Calculated properties

[HSE06 (on a learned potential's structures, which DFT didn't relax again where its forces were small, with any size correction from that potential's own relaxations, and in HSE06's lattice)] orthorhombic CoLa2O4 (remark: here with no correction for the supercell's size): HSE06 migration energy for vacancy-mediated O diffusion along the most favorable pathway = 0.59 eV